Task: estimate the PBE+D3(BJ) result for MoWS2Se2 in #6.
Answer: volume of the unit cell 222.6 Å³, number of formula units Z 2 and volume per atom 18.55 Å³

Q: What does HISS give for ordered In0.6Ga0.4P0.6As0.4 in #44?
A: The unit-cell volume is 480.6 Å³, the number of atoms in the cell is 20 and the volume per atom is 24.03 Å³.

Task: estimate the optPBE-vdW result for Cd2ZnSe3 in #24.
Answer: unit cell volume (Z = 4) 600.1 Å³

Task: estimate the r2SCAN+rVV10 result for CsCuCdI6 in P2.
Answer: conventional cell volume (Z = 1) 380.1 Å³ and volume per atom 42.23 Å³